We ran DFT (PBEsol) on Cd6S2Se3Te (P31m) and found that its cell volume (12 atoms) is 335.0 Å³. We ran r2SCAN+rVV10 on Sr2Sb2Se5 (Ima2) and found that its unit-cell volume is 1119 Å³, its number of atoms in the cell is 36 and its volume per atom is 31.08 Å³. When MgCu6In (P-6m2) is calculated with DFT-LDA, the cell volume V (Z = 1) is 102.4 Å³. When RaRhCuH6 (Cmcm) is calculated with DFT (r2SCAN), the unit cell volume (36 atoms) is 425.9 Å³. We ran DFT (PBEsol) on CsNaSe (P4/nmm) and found that its volume of the conventional unit cell is 195.6 Å³ and its number of atoms in the cell is 6. When Hf2Ti2Ni4SiGe3 (Cm) is calculated with DFT (r2SCAN), the unit cell volume (24 atoms) is 370.6 Å³. We ran DFT (PBEsol) on NiCuAl (Cmcm) and found that its unit-cell volume (12 atoms) is 139.5 Å³. We ran r2SCAN+D3(BJ)-ATM on TiMo7 (Cmmm) and found that its unit cell volume (Z = 2) is 247.6 Å³. When PdSb2(PO4)2(P2O7)2 (R-3) is calculated with r2SCAN+rVV10, the volume of the unit cell (hexagonal axes, 93 atoms) is 1163 Å³ and the volume per atom is 12.51 Å³. When Sr2AuO2I (R-3m) is calculated with DFT (r2SCAN), the volume of the conventional unit cell (hexagonal axes, 18 atoms) is 447.4 Å³. We ran DFT (PBEsol) on ZnAgVO4 (I-4) and found that its volume of the conventional unit cell is 208.4 Å³ and its number of formula units Z is 2. We ran r2SCAN+U+rVV10 on KMnOCl2 (P4/mmm) and found that its unit cell volume is 93.75 Å³ and its number of atoms in the cell is 5. We ran OFR2 on Ti2CoAl8 (P4/mmm) and found that its unit-cell volume (11 atoms) is 166.0 Å³. We ran DFT-LDA on AuAgCd2 (Fm-3m) and found that its conventional cell volume is 279.6 Å³ and its number of formula units Z is 4. When Ti2S3 (R-3m) is calculated with DFT-LDA, the unit-cell volume (hexagonal axes, 15 atoms) is 245.0 Å³. We ran DFT (r2SCAN) on Cs3Rb3Cl2Br4 (C2) and found that its volume of the conventional unit cell (24 atoms) is 1036 Å³. When Zn6SnS3Se4 (Cm) is calculated with DFT (PBEsol), the cell volume is 717.5 Å³ and the number of formula units Z is 2. When CeMg4N4 (C2/m) is calculated with DFT (r2SCAN), the unit-cell volume (Z = 2) is 241.9 Å³. When SrCa2PN (Pnma) is calculated with r2SCANh, the volume of the conventional unit cell is 449.6 Å³ and the number of formula units Z is 4. We ran DFT (r2SCAN) on Zr2Ni3Si4 (Cmce) and found that its volume of the conventional unit cell (Z = 4) is 486.7 Å³ and its volume per atom is 13.52 Å³. We ran DFT (r2SCAN) on CsSr3Ge4 (Pmmn) and found that its unit cell volume (16 atoms) is 501.8 Å³ and its volume per atom is 31.36 Å³. When Y2Mn2Ga2B (C2/m) is calculated with DFT (r2SCAN), the volume of the conventional unit cell is 233.1 Å³ and the number of atoms in the cell is 14. When Pt2Ag (Cmcm) is calculated with SevenNet-0 (machine-learned potential), the cell volume is 196.4 Å³, the number of formula units Z is 4 and the volume per atom is 16.36 Å³. When Ti6Nb3NiPd2 (Cmmm) is calculated with DFT (PBEsol) (remark: doubtful: it relaxed to a cell whose proportions differ from the given one's by over 8%), the cell volume V (Z = 2) is 375.0 Å³.